CdPbS2 [P-4m2, #115] by rev-vdW-DF2 -> cell volume V (Z = 1) 124.4 Å³
As2CsFe2 [I4/mmm, #139] by r2SCAN -> cell volume V (Z = 2) 243.2 Å³, volume per atom 24.32 Å³